First-principles data

r2SCAN run on SrGa2O4 in I-4 finished: shear modulus = 29 GPa, Young's modulus = 75 GPa
r2SCAN with HSE06 band edges run on Yb/CdSe(10-10) metal-semiconductor junction (remark: this method failed a lab check: a barrier's change between two contacts on one III–V crystal; this method failed a lab check: a barrier's change between two nitrides or other such compounds on Si or Ge) finished: electron barrier = -0.54 eV, hole barrier = 1.96 eV
r2SCAN with HSE06 band edges run on rhombohedral samarium oxide fluoride, samarium vacancy defect, in the growth that favours it most finished: formation energy with Fermi level at valence band top (charge +2) = 3.21 eV, formation energy with Fermi level at valence band top (charge +1) = 4.23 eV, formation energy with Fermi level at valence band top (charge 0) = 5.88 eV, formation energy with Fermi level at valence band top (charge -2) = 9.39 eV, formation energy with Fermi level at valence band top (charge -3) = 11.34 eV
HSE06 run on zinc-blende gallium(III) nitride in F-43m, cubic, Ga 2p3/2 core electrons finished: binding energy from the valence band top = 1112.37 eV
r2SCAN run on orthorhombic UReB4 in Pbam, orthorhombic finished: net magnetic moment = 0.0 μB/atom
LDA run on cubic Zr2MoRh in Fm-3m, cubic finished: formation energy = -0.5 eV/atom
r2SCAN shifted to the HSE06 gap run on CsHgHF6 in Cm finished: theoretical onset above band gap = 0.13 eV, onset of direct absorption at 10 per μm = 2.67 eV, direct absorption at 589 nm = 0.72 per μm, efficiency of an ideal solar cell 0.5 μm thick by direct absorption = 13.6 %
r2SCAN+rVV10 run on orthorhombic CsRbAsP2 in Fmmm, orthorhombic finished: nearest neighbours (P–P) = 2.14 Å, nearest neighbours (As–P) = 2.28 Å, nearest neighbours (Rb–P) = 3.50 Å, nearest neighbours (Cs–P) = 3.63 Å
r2SCAN+rVV10 run on cubic GaSb(100)/cubic InP(100) interface, lattice match 2 finished: shortest distance across = 2.39 Å
PBEsol run on tetragonal IrAgCu2 in P4/mmm, tetragonal, at 10 GPa (remark: without LO-TO splitting) finished: highest zone-center phonon frequency = 258 cm-1
r2SCAN run on rhombohedral RbNa2Cu3As2 in R-3m, rhombohedral finished: field gradient Vzz (As) = 1.30 ×10²¹ V/m², field gradient's asymmetry (As) = 0.00, quadrupole coupling size (As) = 9.74 MHz, highest NQR line (As) = 4.87 MHz
HSE06 run on 4H-carborundum, substitutional magnesium on the silicon site (remark: shallow levels aren't counted) finished: highest stable charge = 1 e, lowest stable charge = -2 e
r2SCAN+rVV10 run on orthorhombic BaY2Te4 in Pnma, orthorhombic finished: vibrational free energy (50 K) = 18 meV/atom, vibrational free energy (100 K) = 11 meV/atom, vibrational free energy (200 K) = -19 meV/atom, vibrational free energy (298 K) = -60 meV/atom, vibrational free energy (600 K) = -230 meV/atom, vibrational free energy (1000 K) = -515 meV/atom
r2SCAN run on orthorhombic Sc5MgRh6 in Immm, orthorhombic finished: states at the Fermi level = 0.26 per eV per atom
r2SCAN run on layered double perovskite BaLaCo2O6 finished: Curie Weiss temperature = -198 K
r2SCAN run on orthorhombic Ca2RuO4 (dicalcium ruthenate) in Cmce, orthorhombic finished: mean spins with what they induce (Ru) = 1.99 μB
r2SCAN run on monoclinic Mn3Sc3S8 in C2/m, monoclinic finished: electron density of states mass = 2.6 m_e, effective density of conduction states at 300 K = 1.1e+20 per cm³, distance to the next conduction band of its spin = 1.11 eV, hole mass = 2.7 m_e, hole density of states mass = 3.9 m_e, effective density of valence states at 300 K = 1.9e+20 per cm³
PBEsol with spin–orbit coupling run on cubic ThSe (thorium monoselenide) in Fm-3m, cubic finished: plasma energy = 5.5 eV, root mean square Fermi speed = 0.64 ×10⁶ m/s, states of both spins at Fermi level = 0.71 per eV per atom, electron phonon coupling lambda = 0.34, transport electron phonon coupling = 0.37, phonon energy below which half of the transport coupling lies = 7.1 meV
r2SCAN run on monoclinic RbH2PO4·H2O in P2_1/c, monoclinic finished: electron mass (at 2° from [10−1]) = 0.50 m_e, electron mass (across that direction) = 0.52 m_e
PBEsol run on trigonal Ag4In3GaO8 in P-3m1, trigonal finished: shear modulus (Hill average) = 32.90 GPa, Young's modulus (Hill average) = 90.95 GPa, elastic constant C11 = 173.8 GPa, elastic constant C12 = 80.38 GPa, elastic constant C13 = 90.36 GPa
r2SCAN+rVV10 run on triclinic C10H14F6N2O4V2 in P-1, triclinic finished: hole mass (at 2° from [1−10]) = 35 m_e
r2SCAN run on cubic In4AsP3 in Pm-3m, cubic, +2% uniaxial strain along [110], other dimensions held finished: lowest optical phonon at the zone centre (negative if imaginary) = 43.30 cm⁻¹
r2SCAN run on monoclinic Sn2CdHgSe4 in P2/m, monoclinic finished: mean distance from the Se site to its 3 nearest neighbours = 2.902 Å
PBEsol run on monoclinic Li2CuTaS4 in Pc, monoclinic finished: formation energy = -1.0 eV/atom